First-principles data

r2SCAN gives B3FO4 (#4) a D_calc of 3.12 g/cm^3 and a cohesive energy of the solid of 6.45 eV atom⁻¹. r2SCAN+D4 gives 1T'''-molybdenum disulphide a D_calc of 4.79 g/cm^3 and an energy relative to competing phases of 190 meV atom⁻¹. Measurements on MoS2 (P63/mmc) find a density of 4.96 g/cm³. r2SCAN+rVV10 gives CdI2-type vanadium(II) chloride a D_calc of 3.20 g/cm^3, an energy relative to competing phases of -192 meV atom⁻¹ and a cohesive energy of the solid of 4.29 eV atom⁻¹. Experiment gives it a density of 3.09 g/cm³ (293 K) and a cohesive energy of 3.98 eV per atom (heats of formation). r2SCAN predicts that Ge2Sc2Zr (#127) has a D_calc of 5.44 g/cm^3, an energy relative to competing phases of 117 meV atom⁻¹, a cohesive energy of the solid of 5.10 eV atom⁻¹ and a density of states at the Fermi level of 0.67 per eV per atom. r2SCAN predicts that Ag3Li2 (#166) has a D_calc of 6.84 g/cm^3, an energy relative to competing phases of 52 meV atom⁻¹, a cohesive energy of the solid of 2.45 eV atom⁻¹ and a density of states at the Fermi level of 0.29 per eV per atom. r2SCAN+U gives Mn2O6Te (#136) a D_calc of 5.61 g/cm^3 and an energy relative to competing phases of -40 meV atom⁻¹. In experiments on it, the density is 5.69 g/cm³ (trirutile, powder, 293 K, pycnometry). r2SCAN predicts that Th2RhAuSn2 (P63mc) has a D_calc of 10.75 g/cm^3, a cohesive energy of the solid of 5.39 eV atom⁻¹ and a density of states at the Fermi level of 0.01 per eV per atom. r2SCAN+rVV10 predicts that RbNaCrO4 (P63) has a D_calc of 2.97 g/cm^3, an energy relative to competing phases of 49 meV atom⁻¹ and a cohesive energy of the solid of 4.54 eV atom⁻¹.